When Cr₄GaZnSe₈ (F4̄3m, No. 216) is calculated with r2SCAN, the energy above the hull (EAH) is 18 meV per atom, the energy of cohesion is 3.56 eV per atom, the DOS at EF is 0.38 per eV per atom, the unenhanced Sommerfeld coefficient γ is 12.7 mJ/(mol K²) and the ρ is 5.43 g cm⁻³.

When strontium difluoride (SrF₂) (P6̄2m, No. 189) is calculated with r2SCAN, the lattice vibrational entropy at 50 K is 6.0 J/(mol K), the lattice vibrational entropy at 100 K is 23.7 J/(mol K), the lattice vibrational entropy at 200 K is 58.8 J/(mol K), the lattice vibrational entropy at 298 K is 84.6 J/(mol K), the lattice vibrational entropy at 600 K is 134.1 J/(mol K) and the lattice vibrational entropy at 1000 K is 171.6 J/(mol K). In the lab, SrF2 (Fm-3m) shows a standard entropy of 82.1 J/(mol K) (298 K).

When AuGeSe₃ (Pm, No. 6) is calculated with PET-MAD, harmonic, at constant volume, on a structure that the potential relaxed and DFT didn't, the lattice specific heat Cv at 298 K (harmonic phonons, ML potential) is 118.0 J/(mol K).

When VZn3 (R-3m) is calculated with r2SCAN, the energy above the hull (EAH) is 51 meV per atom, the energy of cohesion is 2.33 eV per atom, the DOS at EF is 0.28 per eV per atom, the unenhanced Sommerfeld coefficient γ is 2.60 mJ/(mol K²) and the ρ is 7.38 g cm⁻³.

We ran r2SCAN on ordered In₀.₅Al₀.₅P₀.₅As₀.₅ (P3m1, No. 156) and found that its standard entropy at 298.15 K is 58.46 J/(mol K).

We ran r2SCAN on Mg5Rh6Te (Cmmm) and found that its energy above the hull (EAH) is 0.0 meV per atom, its energy of cohesion is 4.18 eV per atom, its DOS at EF is 0.24 per eV per atom, its unenhanced Sommerfeld coefficient γ is 6.8 mJ/(mol K²), its ρ is 7.99 g cm⁻³ and its energy of formation including the spin-orbit interaction is -0.551 eV per atom.

When Ti3PdZn2 (P4mm) is calculated with r2SCAN, the energy above the hull (EAH) is 24 meV per atom, the energy of cohesion is 3.87 eV per atom, the DOS at EF is 0.52 per eV per atom, the unenhanced Sommerfeld coefficient γ is 7.32 mJ/(mol K²) and the ρ is 6.83 g cm⁻³.

We ran r2SCAN, quasi-harmonic to first order, at constant pressure, with the electrons' part, if any on ZnCN2 (I-42d) and found that its r2SCAN isobaric heat capacity at 300 K is 66.0 J/(mol K).

We ran r2SCAN on SnIr₄Y₅ (P4/mmm, No. 123) and found that its energy above the hull (EAH) is 33 meV per atom, its energy of cohesion is 6.08 eV per atom, its DOS at EF is 0.32 per eV per atom, its unenhanced Sommerfeld coefficient γ is 7.5 mJ/(mol K²), its ρ is 10.37 g cm⁻³ and its energy of formation including the spin-orbit interaction is -0.828 eV per atom.

We ran r2SCAN+rVV10 on Ba2Ca2BiPO (I4mm) and found that its heat capacity at 50 K and constant volume is 65.1 J/(mol K), its heat capacity at 100 K and constant volume is 116.9 J/(mol K), its heat capacity at 200 K and constant volume is 154.0 J/(mol K), its heat capacity at 298 K and constant volume is 164.5 J/(mol K), its heat capacity at 600 K and constant volume is 172.2 J/(mol K) and its heat capacity at 1000 K and constant volume is 173.6 J/(mol K).

When Er₅Sb₃ (P6₃/mcm, No. 193) is calculated with r2SCAN+rVV10, the lattice vibrational entropy at 50 K is 52.8 J/(mol K), the lattice vibrational entropy at 100 K is 145.6 J/(mol K), the lattice vibrational entropy at 200 K is 268.8 J/(mol K), the lattice vibrational entropy at 298 K is 345.6 J/(mol K), the lattice vibrational entropy at 600 K is 483.2 J/(mol K) and the lattice vibrational entropy at 1000 K is 584.8 J/(mol K).

When MnMgLa₂O₆ (R3̄, No. 148) is calculated with r2SCAN+U, the lattice vibrational entropy at 50 K is 14 J/(mol K), the lattice vibrational entropy at 100 K is 51 J/(mol K), the lattice vibrational entropy at 200 K is 132 J/(mol K), the lattice vibrational entropy at 298 K is 202 J/(mol K), the lattice vibrational entropy at 600 K is 353 J/(mol K) and the lattice vibrational entropy at 1000 K is 475 J/(mol K).

We ran self-consistent phonons (a learned potential corrected by r2SCAN+rVV10, on DFT's structure as the potential relaxed it when warm) on TlTbSe2 (R-3m) and found that its SCPH phonon entropy Sph(300 K) from an ML potential with an r²SCAN correction is 184.4 J/(mol K), its vibrational free energy at 300 K from SCPH with an r2SCAN-corrected potential is -64.6 meV per atom, its SCPH volume V at T = 300 K with an interatomic potential corrected to the r2SCAN level is 29.05 A^3/atom and its lattice anharmonicity σ at 300 K calculated by SCPH with an r2SCAN+rVV10-corrected machine-learning force field is 0.24.

We ran r2SCAN on Pd₆ScLi₅ (Cmmm, No. 65) and found that its energy above the hull (EAH) is 0.0 meV per atom, its energy of cohesion is 3.58 eV per atom, its DOS at EF is 0.21 per eV per atom, its unenhanced Sommerfeld coefficient γ is 6.0 mJ/(mol K²) and its ρ is 7.19 g cm⁻³.

When Ir₆TaMg₅ (Immm, No. 71) is calculated with r2SCAN, the energy above the hull (EAH) is 18 meV per atom, the energy of cohesion is 5.46 eV per atom, the DOS at EF is 0.33 per eV per atom, the unenhanced Sommerfeld coefficient γ is 9.4 mJ/(mol K²), the ρ is 13.49 g cm⁻³ and the energy of formation including the spin-orbit interaction is -0.508 eV per atom.

When Au₂Cu₅Pt₂ (C2/m, No. 12) is calculated with r2SCAN, the energy above the hull (EAH) is 81 meV per atom, the energy of cohesion is 4.24 eV per atom, the DOS at EF is 0.37 per eV per atom, the unenhanced Sommerfeld coefficient γ is 7.92 mJ/(mol K²), the ρ is 14.5 g cm⁻³ and the energy of formation including the spin-orbit interaction is -0.049 eV per atom.